{"formula": "AlCr4Se8", "sg": "F-43m", "xc": "DFT-r2SCAN", "energy above hull (E_hull) [meV/atom]": 11, "cohesive energy of the solid [eV/atom]": 3.74, "total density of states (TDOS) at EF [per eV per atom]": 0.68, "unenhanced Sommerfeld coefficient γ [mJ/(mol K²)]": 20.8, "volumetric mass density [g/cm³]": 5.10}
{"formula": "Eu2Zn2O2SeS", "sg": "P3m1", "xc": "DFT-r2SCAN", "energy above hull (E_hull) [meV/atom]": 27, "cohesive energy of the solid [eV/atom]": 4.33, "total density of states (TDOS) at EF [per eV per atom]": 0.19, "unenhanced Sommerfeld coefficient γ [mJ/(mol K²)]": 3.52, "volumetric mass density [g/cm³]": 6.20}
{"formula": "Rb7NaSi8", "sg": "Pa-3", "xc": "DFT-r2SCAN", "Cv (T = 50 K) [J/(mol K)]": 187, "Cv (T = 100 K) [J/(mol K)]": 274, "Cv (T = 200 K) [J/(mol K)]": 346, "Cv (T = 298 K) [J/(mol K)]": 371, "Cv (T = 600 K) [J/(mol K)]": 392, "Cv (T = 1000 K) [J/(mol K)]": 397}
{"formula": "InSeS", "sg": "P21/c", "xc": "r²SCAN+rVV10", "Cv (T = 50 K) [J/(mol K)]": 25.8, "Cv (T = 100 K) [J/(mol K)]": 48.0, "Cv (T = 200 K) [J/(mol K)]": 65.1, "Cv (T = 298 K) [J/(mol K)]": 70.2, "Cv (T = 600 K) [J/(mol K)]": 73.5, "Cv (T = 1000 K) [J/(mol K)]": 74.4}
{"formula": "Ta2VO6 (tantalum vanadium oxide)", "sg": "C2/m", "xc": "r²SCAN+U", "lattice vibrational entropy at 50 K [J/(mol K)]": 11.7, "lattice vibrational entropy at 100 K [J/(mol K)]": 45.9, "lattice vibrational entropy at 200 K [J/(mol K)]": 118.8, "lattice vibrational entropy at 298 K [J/(mol K)]": 180.0, "lattice vibrational entropy at 600 K [J/(mol K)]": 313.2, "lattice vibrational entropy at 1000 K [J/(mol K)]": 421.2}
{"formula": "YPu4O10 (yttrium plutonium oxide)", "sg": "I4/m", "xc": "DFT-r2SCAN", "energy above hull (E_hull) [meV/atom]": 9, "cohesive energy of the solid [eV/atom]": 6.58, "total density of states (TDOS) at EF [per eV per atom]": 0.37, "unenhanced Sommerfeld coefficient γ [mJ/(mol K²)]": 13.1, "volumetric mass density [g/cm³]": 10.56, "DFT+SOC formation energy [eV/atom]": -3.590}
{"formula": "YMg3Cu2 intermetallic", "sg": "P63/mmc", "xc": "DFT-r2SCAN", "energy above hull (E_hull) [meV/atom]": 74, "cohesive energy of the solid [eV/atom]": 2.93, "total density of states (TDOS) at EF [per eV per atom]": 0.63, "unenhanced Sommerfeld coefficient γ [mJ/(mol K²)]": 8.88, "volumetric mass density [g/cm³]": 4.11}
{"formula": "Mg2Sc2Te5 (magnesium scandium telluride)", "sg": "Cm", "xc": "PET-MAD, harmonic, at constant volume, on a structure that the potential relaxed and DFT didn't", "harmonic heat capacity at 298 K by a learned potential [J/(mol K)]": 215.1}
{"formula": "Nb4WIr5 intermetallic", "sg": "P4/mmm", "xc": "DFT-r2SCAN", "energy above hull (E_hull) [meV/atom]": 25, "cohesive energy of the solid [eV/atom]": 7.46, "total density of states (TDOS) at EF [per eV per atom]": 0.74, "unenhanced Sommerfeld coefficient γ [mJ/(mol K²)]": 17.5, "volumetric mass density [g/cm³]": 16.1, "DFT+SOC formation energy [eV/atom]": -0.522}
{"formula": "CoReO4 (cobalt rhenium oxide)", "sg": "Cmmm", "xc": "PBEsol+DMFT", "Sommerfeld coefficient [mJ/(mol K²)]": 7.680}
{"formula": "Pd8Si (palladium silicide)", "sg": "I4/mmm", "xc": "DFT-r2SCAN", "energy above hull (E_hull) [meV/atom]": 83, "cohesive energy of the solid [eV/atom]": 4.36, "total density of states (TDOS) at EF [per eV per atom]": 1.11, "unenhanced Sommerfeld coefficient γ [mJ/(mol K²)]": 23.67, "volumetric mass density [g/cm³]": 11.16}
{"formula": "MgSe", "sg": "R3m", "xc": "PET-OMAD-S (machine-learned potential)", "wavenumber of the lowest-lying optical phonon at the Brillouin zone centre (negative if imaginary) [cm⁻¹]": 36.71, "linear CTE α_avg (300 K) [ppm/°C]": 3.286, "heat-capacity-weighted average of the mode Grüneisen parameters at room temperature": 0.306, "Cp at room temperature [J/(mol K)]": 46.24, "entropy (298.15 K) [J/(mol K)]": 68.34, "measured": "MgSe (phase not stated): standard entropy = 62.8 J/(mol K) (298 K); MgSe (rock salt, Fm-3m): heat capacity = 47.98 J/(mol K) (298 K)"}
{"formula": "ScNiAl4", "sg": "Pmma", "xc": "DFT-r2SCAN", "energy above hull (E_hull) [meV/atom]": 93, "cohesive energy of the solid [eV/atom]": 4.31, "total density of states (TDOS) at EF [per eV per atom]": 0.57, "unenhanced Sommerfeld coefficient γ [mJ/(mol K²)]": 8.04, "volumetric mass density [g/cm³]": 3.65}
{"formula": "LaFeIrSi2 (lanthanum iron iridium silicide)", "sg": "I-4m2", "xc": "PBEsol+DMFT", "Sommerfeld coefficient [mJ/(mol K²)]": 6.985}
{"formula": "NiRhAs (nickel rhodium arsenide)", "sg": "P4/nmm", "xc": "DFT-r2SCAN", "lattice vibrational entropy at 50 K [J/(mol K)]": 7.2, "lattice vibrational entropy at 100 K [J/(mol K)]": 28.5, "lattice vibrational entropy at 200 K [J/(mol K)]": 67.2, "lattice vibrational entropy at 298 K [J/(mol K)]": 93.9, "lattice vibrational entropy at 600 K [J/(mol K)]": 144.3, "lattice vibrational entropy at 1000 K [J/(mol K)]": 182.1}
{"formula": "FeAlGe (iron aluminum germanide)", "sg": "P4/nmm", "xc": "PBEsol+DMFT", "Sommerfeld coefficient [mJ/(mol K²)]": 5.142}
{"formula": "Mg2Si2As3P", "sg": "C2", "xc": "PET-OMAD-S (machine-learned potential)", "linear CTE α_avg (300 K) [ppm/°C]": 11.78, "heat-capacity-weighted average of the mode Grüneisen parameters at room temperature": 1.360, "Cp at room temperature [J/(mol K)]": 178.16, "entropy (298.15 K) [J/(mol K)]": 228.56}
{"formula": "AlGaN2", "sg": "Pmn21", "xc": "DFT-PBEsol", "wavenumber of the lowest-lying optical phonon at the Brillouin zone centre (negative if imaginary) [cm⁻¹]": 156.4, "linear CTE α_avg (300 K) [ppm/°C]": 3.412, "heat-capacity-weighted average of the mode Grüneisen parameters at room temperature": 0.797, "Cp at room temperature [J/(mol K)]": 66.28, "entropy (298.15 K) [J/(mol K)]": 53.60}
{"formula": "MgIrGa intermetallic", "sg": "I212121", "xc": "DFT-r2SCAN", "cohesive energy of the solid [eV/atom]": 4.40, "total density of states (TDOS) at EF [per eV per atom]": 0.25, "unenhanced Sommerfeld coefficient γ [mJ/(mol K²)]": 1.74, "volumetric mass density [g/cm³]": 9.94, "DFT+SOC formation energy [eV/atom]": -0.490}
{"formula": "V2Ni3B2 (vanadium nickel boride)", "sg": "Cmmm", "xc": "DFT-r2SCAN", "energy above hull (E_hull) [meV/atom]": 82, "cohesive energy of the solid [eV/atom]": 5.55, "total density of states (TDOS) at EF [per eV per atom]": 0.78, "unenhanced Sommerfeld coefficient γ [mJ/(mol K²)]": 12.81, "volumetric mass density [g/cm³]": 7.37}
{"formula": "BaB2Se6", "sg": "Cmce", "xc": "DFT-r2SCAN", "lattice vibrational entropy at 50 K [J/(mol K)]": 61.2, "lattice vibrational entropy at 100 K [J/(mol K)]": 135.0, "lattice vibrational entropy at 200 K [J/(mol K)]": 239.4, "lattice vibrational entropy at 298 K [J/(mol K)]": 313.2, "lattice vibrational entropy at 600 K [J/(mol K)]": 457.2, "lattice vibrational entropy at 1000 K [J/(mol K)]": 568.8}
{"formula": "GeTeSe", "sg": "Pmm2", "xc": "r²SCAN+rVV10", "energy above hull (E_hull) [meV/atom]": 71, "cohesive energy of the solid [eV/atom]": 3.19, "total density of states (TDOS) at EF [per eV per atom]": 0.28, "unenhanced Sommerfeld coefficient γ [mJ/(mol K²)]": 1.95, "volumetric mass density [g/cm³]": 5.41, "DFT+SOC formation energy [eV/atom]": -0.103, "measured": "GeTeSe (β): density = 5.2 g/cm³ (phase obtained by shock compression)"}
{"formula": "Pb8MnSi6O21", "sg": "R-3c", "xc": "r²SCAN+U", "lattice vibrational entropy at 50 K [J/(mol K)]": 126, "lattice vibrational entropy at 100 K [J/(mol K)]": 310, "lattice vibrational entropy at 200 K [J/(mol K)]": 619, "lattice vibrational entropy at 298 K [J/(mol K)]": 860, "lattice vibrational entropy at 600 K [J/(mol K)]": 1379, "lattice vibrational entropy at 1000 K [J/(mol K)]": 1811}
{"formula": "GdZnIn", "sg": "P63/mmc", "xc": "DFT-r2SCAN", "energy above hull (E_hull) [meV/atom]": 30, "cohesive energy of the solid [eV/atom]": 3.16, "total density of states (TDOS) at EF [per eV per atom]": 0.43, "unenhanced Sommerfeld coefficient γ [mJ/(mol K²)]": 3.00, "volumetric mass density [g/cm³]": 8.15}
{"formula": "Bi6RuO12 (bismuth ruthenium oxide)", "sg": "P-1", "xc": "DFT-r2SCAN", "energy above hull (E_hull) [meV/atom]": 25, "cohesive energy of the solid [eV/atom]": 4.06, "total density of states (TDOS) at EF [per eV per atom]": 0.17, "unenhanced Sommerfeld coefficient γ [mJ/(mol K²)]": 7.6, "volumetric mass density [g/cm³]": 9.02, "DFT+SOC formation energy [eV/atom]": -1.067}
{"formula": "AgZnAsS3", "sg": "Cc", "xc": "DFT-r2SCAN", "Cv (T = 50 K) [J/(mol K)]": 48.6, "Cv (T = 100 K) [J/(mol K)]": 88.2, "Cv (T = 200 K) [J/(mol K)]": 126.0, "Cv (T = 298 K) [J/(mol K)]": 137.4, "Cv (T = 600 K) [J/(mol K)]": 146.4, "Cv (T = 1000 K) [J/(mol K)]": 148.2}
{"formula": "Ba4Pt3Ag intermetallic", "sg": "Pmm2", "xc": "DFT-r2SCAN", "energy above hull (E_hull) [meV/atom]": 31, "cohesive energy of the solid [eV/atom]": 4.22, "total density of states (TDOS) at EF [per eV per atom]": 0.31, "unenhanced Sommerfeld coefficient γ [mJ/(mol K²)]": 5.84, "volumetric mass density [g/cm³]": 8.34, "DFT+SOC formation energy [eV/atom]": -0.666}
{"formula": "MnCrB8", "sg": "P2/m", "xc": "PBEsol+DMFT", "Sommerfeld coefficient [mJ/(mol K²)]": 13.10}
{"formula": "SrMnSn intermetallic", "sg": "P4/nmm", "xc": "DFT-r2SCAN", "lattice vibrational entropy at 50 K [J/(mol K)]": 16.8, "lattice vibrational entropy at 100 K [J/(mol K)]": 49.2, "lattice vibrational entropy at 200 K [J/(mol K)]": 94.2, "lattice vibrational entropy at 298 K [J/(mol K)]": 122.7, "lattice vibrational entropy at 600 K [J/(mol K)]": 174.3, "lattice vibrational entropy at 1000 K [J/(mol K)]": 212.4}
{"formula": "Sr8AgZn2", "sg": "C2/m", "xc": "DFT-r2SCAN", "energy above hull (E_hull) [meV/atom]": 57, "cohesive energy of the solid [eV/atom]": 1.90, "total density of states (TDOS) at EF [per eV per atom]": 0.61, "unenhanced Sommerfeld coefficient γ [mJ/(mol K²)]": 15.7, "volumetric mass density [g/cm³]": 3.52}
{"formula": "Na2O", "sg": "Fm-3m", "xc": "DFT-PBEsol", "linear CTE α_avg (300 K) [ppm/°C]": 26.56, "heat-capacity-weighted average of the mode Grüneisen parameters at room temperature": 1.476, "Cp at room temperature [J/(mol K)]": 69.21, "entropy (298.15 K) [J/(mol K)]": 74.85, "measured": "heat capacity = 68.2 J/(mol K) (C1 type, 298 K), standard entropy = 72.8 J/(mol K) (298 K)"}
{"formula": "PbFe3(PO4)(SO4)(OH)6", "sg": "R3m", "xc": "r²SCAN+U", "lattice vibrational entropy at 50 K [J/(mol K)]": 39, "lattice vibrational entropy at 100 K [J/(mol K)]": 112, "lattice vibrational entropy at 200 K [J/(mol K)]": 265, "lattice vibrational entropy at 298 K [J/(mol K)]": 400, "lattice vibrational entropy at 600 K [J/(mol K)]": 718, "lattice vibrational entropy at 1000 K [J/(mol K)]": 996}